Simulation summary

Calculations on NiC2N2SeS in Cm with r2SCAN+rVV10 yield a cell volume V of 229.5 Å³ and a number of atoms in the cell of 14.
Calculations on γ-AlTi with GGA-PBEsol yield a unit cell volume (2 atoms) of 31.53 Å³.
With GGA-PBEsol, we obtain for L12 Pd3Ti a cell volume V of 57.78 Å³ and a number of formula units Z of 1.
Calculations on ZrBaS3 in P63/mmc with GGA-PBEsol yield a cell volume (Z = 2) of 243.3 Å³.